Simulation summary

Within DFT-r2SCAN, tetragonal ScRuRh2B (space group P4/mmm) is found to have an energy above hull of 86 meV/atom, a cohesive energy of 6.13 eV/atom, a states at Fermi level of 0.45 per eV per atom, an unenhanced Sommerfeld coefficient of 5.25 mJ/(mol K²) and a density of 8.80 g/cm³.
monoclinic YRhZn11 (space group C2/m) was studied in DFT-r2SCAN, where its energy above hull equals 32 meV/atom, its cohesive energy equals 2.27 eV/atom, its states at Fermi level equals 0.32 per eV per atom, its unenhanced Sommerfeld coefficient equals 10.0 mJ/(mol K²) and its density equals 7.68 g/cm³.
Pd4Pt3Au (space group C2/m) was studied in DFT-r2SCAN, where its energy above hull equals 32 meV/atom, its cohesive energy equals 4.63 eV/atom, its states at Fermi level equals 1.39 per eV per atom, its unenhanced Sommerfeld coefficient equals 26.16 mJ/(mol K²), its density equals 16.32 g/cm³ and its formation energy with spin-orbit coupling equals -0.038 eV/atom.
Within r2SCAN+rVV10, orthorhombic Y7SbSe5 (space group Cmcm) is found to have an energy above hull of 0.0 meV/atom, a cohesive energy of 5.39 eV/atom, a states at Fermi level of 0.46 per eV per atom, an unenhanced Sommerfeld coefficient of 14.2 mJ/(mol K²), a density of 5.81 g/cm³ and a formation energy with spin-orbit coupling of -1.798 eV/atom.
orthorhombic YAsSe (space group Pnma) was studied in DFT-r2SCAN, where its energy above hull equals 0.0 meV/atom, its cohesive energy equals 4.83 eV/atom, its states at Fermi level equals 0.005 per eV per atom, its unenhanced Sommerfeld coefficient equals 0.033 mJ/(mol K²) and its density equals 5.98 g/cm³.
Y3Ni7P4 (space group C2/m) was studied in DFT-r2SCAN, where its energy above hull equals 74 meV/atom, its cohesive energy equals 5.11 eV/atom, its states at Fermi level equals 0.55 per eV per atom, its unenhanced Sommerfeld coefficient equals 18.1 mJ/(mol K²) and its density equals 6.81 g/cm³.
Within DFT-r2SCAN, trigonal Cu3P (space group P-3m1) is found to have an energy above hull of 83 meV/atom, a cohesive energy of 3.78 eV/atom, a states at Fermi level of 0.11 per eV per atom, an unenhanced Sommerfeld coefficient of 1.08 mJ/(mol K²) and a density of 7.39 g/cm³. In the lab, Cu3P (Cu3As type) shows a density of 7.15 g/cm³ (298 K).
Within DFT-r2SCAN, orthorhombic RuIrZn6 (space group Pmm2) is found to have an energy above hull of 28 meV/atom, a cohesive energy of 2.98 eV/atom, a states at Fermi level of 0.28 per eV per atom, an unenhanced Sommerfeld coefficient of 5.36 mJ/(mol K²), a density of 10.51 g/cm³ and a formation energy with spin-orbit coupling of -0.192 eV/atom.
Within DFT-r2SCAN, triclinic NiSi4P4 (space group P1) is found to have an energy above hull of 83 meV/atom, a cohesive energy of 4.28 eV/atom, a states at Fermi level of 0.07 per eV per atom, an unenhanced Sommerfeld coefficient of 1.53 mJ/(mol K²) and a density of 3.22 g/cm³.
Within DFT-r2SCAN, monoclinic Cu7AgAu4 (space group C2/m) is found to have an energy above hull of 90 meV/atom, a cohesive energy of 3.61 eV/atom, a states at Fermi level of 0.26 per eV per atom, an unenhanced Sommerfeld coefficient of 7.3 mJ/(mol K²), a density of 12.81 g/cm³ and a formation energy with spin-orbit coupling of 0.034 eV/atom.
Within DFT-r2SCAN, tetragonal YCu2Ge2 (space group I4/mmm) is found to have an energy above hull of 0.0 meV/atom, a cohesive energy of 4.49 eV/atom, a states at Fermi level of 0.22 per eV per atom, an unenhanced Sommerfeld coefficient of 2.60 mJ/(mol K²) and a density of 7.19 g/cm³.
tetragonal La2ScIr4Ga3 (space group P-4m2) was studied in DFT-r2SCAN, where its energy above hull equals 27 meV/atom, its cohesive energy equals 5.75 eV/atom, its states at Fermi level equals 0.55 per eV per atom, its unenhanced Sommerfeld coefficient equals 13.0 mJ/(mol K²), its density equals 11.06 g/cm³ and its formation energy with spin-orbit coupling equals -0.849 eV/atom.
triclinic Eu2As2O7 (space group P1) was studied in DFT-r2SCAN, where its energy above hull equals 0.0 meV/atom, its cohesive energy equals 5.06 eV/atom, its states at Fermi level equals 0.98 per eV per atom, its unenhanced Sommerfeld coefficient equals 25.3 mJ/(mol K²) and its density equals 6.08 g/cm³.
Within DFT-r2SCAN, Sc4Pd2CuZn (space group R-3m) is found to have an energy above hull of 11 meV/atom, a cohesive energy of 4.33 eV/atom, a states at Fermi level of 0.61 per eV per atom, an unenhanced Sommerfeld coefficient of 11.52 mJ/(mol K²) and a density of 6.08 g/cm³.
Within DFT-r2SCAN, orthorhombic Y6NiRu (space group Pmc21) is found to have an energy above hull of 14 meV/atom, a cohesive energy of 4.69 eV/atom, a states at Fermi level of 1.12 per eV per atom, an unenhanced Sommerfeld coefficient of 21.12 mJ/(mol K²) and a density of 5.37 g/cm³.
rhombohedral Y2SnTe (space group R-3m) was studied in r2SCAN+rVV10, where its energy above hull equals 12 meV/atom, its cohesive energy equals 4.95 eV/atom, its states at Fermi level equals 0.16 per eV per atom, its unenhanced Sommerfeld coefficient equals 1.52 mJ/(mol K²), its density equals 5.90 g/cm³ and its formation energy with spin-orbit coupling equals -1.287 eV/atom.
Within DFT-r2SCAN, tetragonal La2NiAl4Ge2 (space group I4/mmm) is found to have an energy above hull of 46 meV/atom, a cohesive energy of 4.52 eV/atom, a states at Fermi level of 0.43 per eV per atom, an unenhanced Sommerfeld coefficient of 9.27 mJ/(mol K²) and a density of 5.41 g/cm³.
monoclinic La3Ce2PuN6 (space group C2/m) was studied in DFT-r2SCAN, where its energy above hull equals 12 meV/atom, its cohesive energy equals 5.90 eV/atom, its states at Fermi level equals 0.55 per eV per atom, its unenhanced Sommerfeld coefficient equals 15.7 mJ/(mol K²), its density equals 8.30 g/cm³ and its formation energy with spin-orbit coupling equals -1.599 eV/atom.
Within DFT-r2SCAN, tetragonal La2FeIr3P4 (space group P-4m2) is found to have an energy above hull of 31 meV/atom, a cohesive energy of 5.81 eV/atom, a states at Fermi level of 0.47 per eV per atom, an unenhanced Sommerfeld coefficient of 11.0 mJ/(mol K²), a density of 10.08 g/cm³ and a formation energy with spin-orbit coupling of -1.059 eV/atom.
Within DFT-r2SCAN, Ba2Au3Sn4As (space group P-4m2) is found to have an energy above hull of 39 meV/atom, a cohesive energy of 3.63 eV/atom, a states at Fermi level of 0.39 per eV per atom, an unenhanced Sommerfeld coefficient of 9.2 mJ/(mol K²), a density of 8.80 g/cm³ and a formation energy with spin-orbit coupling of -0.616 eV/atom.
orthorhombic ScNi6Ge6 (space group Immm) was studied in DFT-r2SCAN, where its energy above hull equals 39 meV/atom, its cohesive energy equals 4.61 eV/atom, its states at Fermi level equals 0.30 per eV per atom, its unenhanced Sommerfeld coefficient equals 9.1 mJ/(mol K²) and its density equals 8.04 g/cm³. When ScNi6Ge6 (P6/mmm) is measured, the density is 7.72 g/cm³.
Ti2NiIr2AuAl2 (space group P-4m2) was studied in DFT-r2SCAN, where its energy above hull equals 89 meV/atom, its cohesive energy equals 5.61 eV/atom, its states at Fermi level equals 0.31 per eV per atom, its unenhanced Sommerfeld coefficient equals 5.84 mJ/(mol K²), its density equals 11.41 g/cm³ and its formation energy with spin-orbit coupling equals -0.756 eV/atom.
triclinic TlNp2Br8 (space group P-1) was studied in r2SCAN+rVV10, where its energy above hull equals 24 meV/atom, its cohesive energy equals 3.80 eV/atom, its states at Fermi level equals 0.40 per eV per atom, its unenhanced Sommerfeld coefficient equals 10.2 mJ/(mol K²), its density equals 6.66 g/cm³ and its formation energy with spin-orbit coupling equals -1.573 eV/atom.
hexagonal Ca6IrTe2 (space group P-62m) was studied in r2SCAN+rVV10, where its energy above hull equals 87 meV/atom, its cohesive energy equals 3.78 eV/atom, its states at Fermi level equals 0.27 per eV per atom, its unenhanced Sommerfeld coefficient equals 5.67 mJ/(mol K²), its density equals 4.33 g/cm³ and its formation energy with spin-orbit coupling equals -0.894 eV/atom.
rhombohedral ZrVMn4 (space group R3m) was studied in DFT-r2SCAN, where its energy above hull equals 141 meV/atom, its cohesive energy equals 3.90 eV/atom, its states at Fermi level equals 0.76 per eV per atom, its unenhanced Sommerfeld coefficient equals 10.68 mJ/(mol K²) and its density equals 6.56 g/cm³.
Within DFT-r2SCAN, Sr3Pd2Ga9 (space group Immm) is found to have an energy above hull of 64 meV/atom, a cohesive energy of 3.35 eV/atom, a states at Fermi level of 0.35 per eV per atom, an unenhanced Sommerfeld coefficient of 11.5 mJ/(mol K²) and a density of 6.51 g/cm³.
monoclinic CoPdTe4 (space group C2/m) was studied in r2SCAN+rVV10, where its energy above hull equals 10 meV/atom, its cohesive energy equals 3.50 eV/atom, its states at Fermi level equals 0.31 per eV per atom, its unenhanced Sommerfeld coefficient equals 4.32 mJ/(mol K²), its density equals 7.94 g/cm³ and its formation energy with spin-orbit coupling equals -0.260 eV/atom.
Within DFT-r2SCAN, orthorhombic Ta6Nb5Ir (space group Immm) is found to have an energy above hull of 10 meV/atom, a cohesive energy of 7.43 eV/atom, a states at Fermi level of 0.93 per eV per atom, an unenhanced Sommerfeld coefficient of 26.2 mJ/(mol K²), a density of 13.74 g/cm³ and a formation energy with spin-orbit coupling of -0.182 eV/atom.
Within DFT-r2SCAN, triclinic Ta5Mo2 (space group P-1) is found to have an energy above hull of 70 meV/atom, a cohesive energy of 7.36 eV/atom, a states at Fermi level of 0.97 per eV per atom, an unenhanced Sommerfeld coefficient of 15.96 mJ/(mol K²), a density of 15.07 g/cm³ and a formation energy with spin-orbit coupling of -0.074 eV/atom.
Within DFT-r2SCAN, tetragonal MgIrAuIn (space group P4mm) is found to have an energy above hull of 78 meV/atom, a cohesive energy of 4.00 eV/atom, a states at Fermi level of 0.26 per eV per atom, an unenhanced Sommerfeld coefficient of 2.48 mJ/(mol K²), a density of 12.79 g/cm³ and a formation energy with spin-orbit coupling of -0.324 eV/atom.
AgGe2TeSe2 (space group Cmc21) was studied in r2SCAN+rVV10, where its energy above hull equals 113 meV/atom, its cohesive energy equals 3.28 eV/atom, its states at Fermi level equals 0.40 per eV per atom, its unenhanced Sommerfeld coefficient equals 5.70 mJ/(mol K²), its density equals 5.67 g/cm³ and its formation energy with spin-orbit coupling equals -0.074 eV/atom.
Within DFT-r2SCAN, NbWIrPt (space group Pmmm) is found to have an energy above hull of 67 meV/atom, a cohesive energy of 7.27 eV/atom, a states at Fermi level of 0.44 per eV per atom, an unenhanced Sommerfeld coefficient of 4.16 mJ/(mol K²), a density of 17.82 g/cm³ and a formation energy with spin-orbit coupling of -0.464 eV/atom.